First-principles data

BiScKr$_2$F$_6$ (space group Fm-3m) was studied in an optimally tuned hybrid (PBE-based, with a spin-orbit correction), where its calculated E$_g$,dir − E$_g$,fund (OT hybrid functional) equals 0.00 eV.
Within an optimally tuned hybrid (PBE-based, with a spin-orbit correction), LiCa3NbN4 (space group P-1) is found to have a calculated E$_g$,dir − E$_g$,fund (OT hybrid functional) of 0.14 eV.
γ-indium monoselenide (space group R3m) was studied in an optimally tuned hybrid (PBE-based, with a spin-orbit correction), where its calculated E$_g$,dir − E$_g$,fund (OT hybrid functional) equals 0.00 eV.
Within an optimally tuned hybrid (PBE-based, with a spin-orbit correction), BaPbSn$_2$O$_6$ (barium lead tin oxide) (space group Imm2) is found to have a calculated E$_g$,dir − E$_g$,fund (OT hybrid functional) of 0.36 eV.
Within an optimally tuned hybrid (PBE-based, with a spin-orbit correction), Sr3SnS4 (space group R3m) is found to have a calculated E$_g$,dir − E$_g$,fund (OT hybrid functional) of 0.00 eV.
RbBr$_2$F (space group P-6m2) was studied in an optimally tuned hybrid (PBE-based, with a spin-orbit correction), where its calculated E$_g$,dir − E$_g$,fund (OT hybrid functional) equals 0.00 eV.
Within an optimally tuned hybrid (PBE-based, with a spin-orbit correction), Rb$_2$AuNbS$_4$ (rubidium gold niobium sulfide) (space group P2$_1$/m) is found to have a calculated E$_g$,dir − E$_g$,fund (OT hybrid functional) of 0.09 eV.
Within an optimally tuned hybrid (PBE-based, with a spin-orbit correction), tetragonal BaCu$_2$S$_2$ is found to have a calculated E$_g$,dir − E$_g$,fund (OT hybrid functional) of 0.00 eV.
AgScS$_2$ (silver scandium sulfide) (space group Fd-3m) was studied in an optimally tuned hybrid (PBE-based, with a spin-orbit correction), where its calculated E$_g$,dir − E$_g$,fund (OT hybrid functional) equals 0.38 eV.
Within an optimally tuned hybrid (PBE-based), (NH$_4$)$_2$B$_4$O$_7$ (space group Fdd2) is found to have a calculated E$_g$,dir − E$_g$,fund (OT hybrid functional) of 0.00 eV, a tuned short-range Hartree–Fock exchange fraction of 35.1 % and a Wannier function spread (tuning orbital) of 0.84 Å².
Within an optimally tuned hybrid (PBE-based, with a spin-orbit correction), CdSO4 (space group P6222, No. 180) is found to have a calculated E$_g$,dir − E$_g$,fund (OT hybrid functional) of 0.00 eV.
Within an optimally tuned hybrid (PBE-based, with a spin-orbit correction), defect chalcopyrite CdAl2S4 (space group I-4) is found to have a calculated E$_g$,dir − E$_g$,fund (OT hybrid functional) of 0.03 eV.
Within an optimally tuned hybrid (PBE-based, with a spin-orbit correction), Cs$_2$AgGaCl$_6$ (cesium silver gallium chloride) (space group Fm-3m) is found to have a calculated E$_g$,dir − E$_g$,fund (OT hybrid functional) of 0.00 eV.
Within an optimally tuned hybrid (PBE-based, with a spin-orbit correction), BaSrScNbO$_6$ (space group I-4) is found to have a calculated E$_g$,dir − E$_g$,fund (OT hybrid functional) of 0.00 eV.
Within an optimally tuned hybrid (PBE-based, with a spin-orbit correction), YAgTe$_2$ (yttrium silver telluride) (space group R-3m) is found to have a calculated E$_g$,dir − E$_g$,fund (OT hybrid functional) of 0.93 eV.
Within an optimally tuned hybrid (PBE-based, with a spin-orbit correction), CsAlH$_2$ (cesium aluminum hydride) (space group Cmcm) is found to have a calculated E$_g$,dir − E$_g$,fund (OT hybrid functional) of 0.00 eV.